Computed values

Formula, Space group, Method, Remark, Areal double-layer capacitance Cdl from DFT-RPBE [μF/cm²], Zero-charge potential calculated with the RPBE functional [V]
Bi5InCd2, No. 8, RPBE, on (20−1), 17.1, -0.94